Calculated properties

crystal, symmetry, case, theory, remark, result, observed
Ruddlesden-Popper F₇K₃Zn₂, -, "sulfur substitutional on fluorine, 4e site (0, 0, 0.31)", r2SCAN with HSE06 band edges, further charges may be stable, transition level above valence band (+1/0) 1.76 eV; transition level below conduction band (+1/0) 4.87 eV; transition level above valence band (0/-1) 3.36 eV; transition level below conduction band (0/-1) 3.27 eV, -
CoHfRhZn, #216, -, r2SCAN meta-GGA, -, states at Fermi level with spin-orbit coupling 0.26 per eV per atom; cohesive energy with spin-orbit coupling 4.88 eV/atom, -
BaGaH₄I, #12, -, HSE06 hybrid DFT, -, calculated least direct gap 4.18 eV; calculated band gap with spin-orbit coupling 3.90 eV; calculated least direct gap with spin-orbit coupling 4.02 eV, -
ScTaN2, P63/mmc, -, r2SCAN meta-GGA, -, volume 11 Å³ per atom, -
CsCl-type RhSc (111), -, "outermost layer half a plane of Rh, subsurface Sc", r2SCAN meta-GGA, -, outer atoms move out from slab middle (Rh) -0.42 Å, -
Zn₀.₅₈In₀.₁₈W₀.₁₃Zr₀.₁₁O₁.₄₆ glass, -, -, r2SCAN with HSE06's shift, a learned potential made the glass, refractive index at 633 nm 2.085, -
"aluminum silicon barium oxynitride glass (Si/(Al+Si+Ba) = 0.35, Ba/(Al+Si+Ba) = 0.07, N/(N+O) = 0.4)", -, -, r2SCAN+rVV10, a learned potential made the glass, mean Born charge (Al) 2.69 e; mean Born charge (Ba) 2.71 e; mean Born charge (N) -2.26 e; mean Born charge (O) -1.95 e; mean Born charge (Si) 3.10 e, -
AgPd₃, #221, -, r2SCAN meta-GGA, -, lowest optical phonon at the zone centre (negative if imaginary) 137.6 cm⁻¹, -
Al₂Mg₂O₅, #12, -, r2SCAN meta-GGA, -, formation energy -3.1 eV per atom, -
AsBiTe₃, #11, iron substitutional on bismuth, "r2SCAN+rVV10, against HSE06's band edges", -, "defect's acceptor level, above the valence-band top 0.50 eV; defect's deepest level, from the nearer band edge 0.37 eV", -
Th2Ni17-type Ni₁₇Y₂, -, -, r2SCAN meta-GGA, -, mean Bader charge (Y) 1.76 e; mean Bader charge (Ni) -0.21 e, -
Br₉Cs₃GeSn₂, #164, -, r2SCAN+rVV10, -, mean electron effective mass 0.26 electron masses, -
Al₅La₄Ni₂, #10, -, r2SCAN meta-GGA, -, "electrons per atom (filled shells, Al 3p) 2.0; band centre from the Fermi level (filled shells, Al 3p) -2.13 eV", -
PtSe₄, #14, -, r2SCAN + spin-orbit coupling, "The undoped crystal's own electrons and holes change the coefficient by 10 μV/K or more up to 10²¹ per cm³ at 300 K, up to 10²¹ at 600 K and up to 10²¹ at 900 K, and the second set's often at heavier doping and lower temperature too. Those values, of which some even have their sign reversed, hang on the overlap, and on giving electrons and holes the same relaxation time. r2SCAN can close a real gap. HSE06 gives these bands no gap", "undoped Seebeck coefficient (third, 300 K) -26 μV/K; undoped Seebeck coefficient (third, 600 K) -49 μV/K; undoped Seebeck coefficient (third, 900 K) -65 μV/K", -
ordered Ga₀.₅Al₀.₅Sb, #115, absolute temperature 300 K, r2SCAN+rVV10, -, lattice thermal conductivity 42 W/(m K); isotopically pure lattice thermal conductivity 43 W/(m K); lattice thermal conductivity in 100 nm grains 9.7 W/(m K); lattice thermal diffusivity 31 mm²/s; isochoric heat capacity 1.34 MJ/(m³ K); heat capacity weighted anharmonic linewidth percent of frequency 0.42, -
spinel N₄Zr₃, -, -, r2SCAN meta-GGA, -, bulk over shear modulus 2.38; longitudinal sound speed 7.66 km/s; transverse sound speed 3.97 km/s; mean sound speed 4.45 km/s; Debye temperature 555 K; minimum lattice thermal conductivity 1.5 W/(m K), -
CrMo₅, #65, -, r2SCAN meta-GGA, "metallic, and in good metals electrons carry most of the heat", bulk over shear modulus 2.00; longitudinal sound speed 6.44 km/s; transverse sound speed 3.53 km/s; mean sound speed 3.93 km/s; Debye temperature 474 K; minimum lattice thermal conductivity 1.2 W/(m K), -
GaIrMnO₆, #15, absolute temperature 600 K, r2SCAN+U, -, frequency below which heat is carried (50%) 73 cm-1; frequency below which heat is carried (90%) 209 cm-1, -
Br₉CdCs₃Ge₂, #164, -, r2SCAN+rVV10 shifted to the HSE06 gap, -, calculated onset above band gap 0.22 eV; onset of direct absorption at 10 per μm 2.46 eV; direct absorption at 589 nm 0.00 per μm; efficiency of an ideal solar cell 0.5 μm thick by direct absorption 17.4 %, -
HgMg₂Te₅Zn₂, #160, -, HLE17, -, calculated band gap 1.2 eV, -
CoMg₂O₆W, #146, "lithium substitutional on magnesium (site 1 of 2), 1 of 8 replaced", HSE06 hybrid DFT, "doubtful: the run may have ended in a false, metastable or unconverged electronic or spin state", calculated widest gap near the Fermi level 1.755 eV; calculated gap between filled and empty levels 1.755 eV; net spin moment of the cell 9 μB; largest spin moment on one atom 2.699 μB, -
CoPd, #164, -, r2SCAN meta-GGA, the magnetic order is undecided, largest atomic moment 2.10 μB; magnetisation 1.02 T; size of the spin polarisation at Fermi level 65 %; lead of parallel spins over the best other order 4 meV per magnetic atom, "CoPd (phase not stated): ordered moment 1.97 μB (for Co, neutron diffraction); CoPd (Fm-3m): saturation moment per atom 1.16 μB (extrapolated to 0 K and infinite field, magnetic induction)"
Ga₂Li₂SeTe₃, #5, -, r2SCAN+D3(BJ)+SOC, -, volume 28 Å³ per atom, -
BBr₂KMg₂O₃, #155, -, DFT (PBEsol), -, elastic constant C33 27.79 GPa; elastic constant C44 5.49 GPa; highest zone-centre vibration of the computed cell 1256 cm⁻¹; Poisson's ratio (Hill average) 0.320; longitudinal speed of sound in a polycrystal 4.369 km/s; transverse speed of sound in a polycrystal 2.248 km/s, -